| crystal | symmetry | system | method | energy gap E_g of the band structure used, at the HSE06+SOC level [eV] |
|---|---|---|---|---|
| HgS | No. 15 | temperature: 600, bands: hse06, carriers: electrons, doping: 19 | r²SCAN's bands fitted to HSE06's (with spin-orbit coupling) | 2.55 |
| MgHgZn2Se4 | No. 121 | - | r²SCAN's bands fitted to HSE06's (with spin-orbit coupling) | 1.87 |
| KBaYMoO6 | No. 216 | temperature: 900, bands: hse06, carriers: electrons, doping: 19 | r²SCAN's bands fitted to HSE06's (with spin-orbit coupling) | 3.16 |
| CuGa2AsTe2 | No. 119 | temperature: 300, bands: hse06, carriers: holes, doping: 19 | r²SCAN's bands fitted to HSE06's (with spin-orbit coupling) | 0.77 |